CdTe [P6422], Te on Cd's site by r2SCAN+rVV10 with HSE06 band edges => (0/-) level relative to the valence band maximum 0.91 eV, (0/-) level's depth below the conduction band minimum 0.01 eV
Al2Mg2S5 [P-3m1], V_{Mg} by HSE => (0/2-) level relative to the valence band maximum 1.04 eV, (0/2-) level's depth below the conduction band minimum 1.89 eV
Ca2B6O11 [P21/c], vanadium atom occupying a Ca lattice site by HSE => (2+/+) level relative to the valence band maximum 0.12 eV, (2+/+) level's depth below the conduction band minimum 7.40 eV, (+/0) level relative to the valence band maximum 2.41 eV, (+/0) level's depth below the conduction band minimum 5.12 eV, (0/2-) level relative to the valence band maximum 5.91 eV, (0/2-) level's depth below the conduction band minimum 1.61 eV
As2SeS2 [P21/c], F_{Se} by r2SCAN+rVV10 with HSE06 band edges => (+/0) level relative to the valence band maximum 1.02 eV, (+/0) level's depth below the conduction band minimum 0.77 eV, (0/-) level relative to the valence band maximum 1.28 eV, (0/-) level's depth below the conduction band minimum 0.51 eV
Er2MgSe4 [Fd-3m], interstitial Mg by HSE (remark: further charges may be stable; 4f levels left out) => (2+/+) level relative to the valence band maximum 2.04 eV, (2+/+) level's depth below the conduction band minimum 0.14 eV, (+/0) level relative to the valence band maximum 2.15 eV, (+/0) level's depth below the conduction band minimum 0.03 eV
V2Zn4O9 [P21], Vac_{O}, Wyckoff position 2a (0.01, 0.18, 0.08) by HSE (remark: further charges may be stable) => (2+/+) level relative to the valence band maximum 2.34 eV, (2+/+) level's depth below the conduction band minimum 1.66 eV, (+/0) level relative to the valence band maximum 3.86 eV, (+/0) level's depth below the conduction band minimum 0.13 eV
Al2GaN3 [Cm], Mg_{Ga}, Wyckoff position 2a (0.33, 0, 0.66) by HSE (remark: further charges may be stable) => (0/-) level relative to the valence band maximum 0.64 eV, (0/-) level's depth below the conduction band minimum 4.04 eV
Ag3P11 [Cm], N_{P}, Wyckoff position 2a (0.81, 0, 0.04) by HSE => (0/2-) level relative to the valence band maximum 1.44 eV, (0/2-) level's depth below the conduction band minimum 0.00 eV
AlInCu2Te4 [I-4], F_{Te} by r2SCAN+rVV10 with HSE06 band edges (remark: further charges may be stable) => (+/-) level relative to the valence band maximum 0.53 eV, (+/-) level's depth below the conduction band minimum 1.02 eV
Si2ON2 [Cmc21], Co_{Si} by r2SCAN with HSE06 band edges => (+/0) level relative to the valence band maximum 0.71 eV, (+/0) level's depth below the conduction band minimum 5.90 eV, (0/-) level relative to the valence band maximum 1.96 eV, (0/-) level's depth below the conduction band minimum 4.65 eV, (-/2-) level relative to the valence band maximum 3.90 eV, (-/2-) level's depth below the conduction band minimum 2.70 eV
alpha-YSF [P4/nmm], F_{i} by r2SCAN with HSE06 band edges => (+/-) level relative to the valence band maximum 1.85 eV, (+/-) level's depth below the conduction band minimum 0.44 eV
NdB3O6 [C2/c], Cl on O's site, site 8f at 0.2 0.41 0.5 by DD-RSH-CAM (remark: 4f levels left out) => (+/-) level relative to the valence band maximum 6.37 eV, (+/-) level's depth below the conduction band minimum 3.21 eV
Cd2SnSiP4 [I-4], Sb on Sn's site by HSE => (+/0) level relative to the valence band maximum 1.57 eV, (+/0) level's depth below the conduction band minimum 0.38 eV, (0/-) level relative to the valence band maximum 1.79 eV, (0/-) level's depth below the conduction band minimum 0.16 eV
α-quartz SiO2 [P3221], Hf on Si's site next to a vacancy of Si by r²SCAN (remark: a lower state of Hf_Si–v_Si(+1) may be missing; Hf_Si–v_Si can rearrange into a lower defect) => (+/0) level relative to the valence band maximum 0.24 eV
SrLaMgTaO6 [Pc], Al on Mg's site by r2SCAN with HSE06 band edges (remark: further charges may be stable) => (+/0) level relative to the valence band maximum 4.95 eV, (+/0) level's depth below the conduction band minimum 0.85 eV
monoclinic HfO2, Y_{Hf}-Li_{i} associate by PBE0 (remark: some electrons of Y_Hf–Li_i(-2) may be the host's own) => (0/2-) level relative to the valence band maximum 6.01 eV
Ge8Se7S [P-1], Se vacancy, site 2i at 0.39 0.41 0.65 by DD-RSH-CAM (remark: further charges may be stable) => (2+/0) level relative to the valence band maximum 0.57 eV, (2+/0) level's depth below the conduction band minimum 0.84 eV
LiVO5Te [P212121], Vac_{V} by r2SCAN with HSE06 band edges => (0/-) level relative to the valence band maximum 1.49 eV, (0/-) level's depth below the conduction band minimum 2.53 eV, (-/3-) level relative to the valence band maximum 2.04 eV, (-/3-) level's depth below the conduction band minimum 1.98 eV, (3-/5-) level relative to the valence band maximum 3.04 eV, (3-/5-) level's depth below the conduction band minimum 0.98 eV
cinnabar-type HgSe, In_{Hg} by DD-RSH-CAM (remark: further charges may be stable) => (+/0) level relative to the valence band maximum 1.47 eV, (+/0) level's depth below the conduction band minimum 0.01 eV
ZnCdS2 [P-4m2], S_{Zn} by DD-RSH-CAM => (0/-) level relative to the valence band maximum 2.20 eV, (0/-) level's depth below the conduction band minimum 0.95 eV, (-/2-) level relative to the valence band maximum 2.29 eV, (-/2-) level's depth below the conduction band minimum 0.87 eV
Ca4CN4 [Pnma], N_{i} by r2SCAN with HSE06 band edges => (-/3-) level relative to the valence band maximum 2.09 eV, (-/3-) level's depth below the conduction band minimum 0.70 eV
ZnLaSbO [P4/nmm], Mg_{La} by HSE => (0/-) level relative to the valence band maximum 0.01 eV, (0/-) level's depth below the conduction band minimum 0.57 eV
CuZn2AlTe4 [I-42m], Li on Zn's site by HSE => (0/-) level relative to the valence band maximum 0.05 eV, (0/-) level's depth below the conduction band minimum 2.20 eV
A-type La2O3, Ge_{La}-H_{i} associate by r²SCAN (remark: the host may rearrange around Ge_La–H_i(0)) => (2+/0) level relative to the valence band maximum 2.43 eV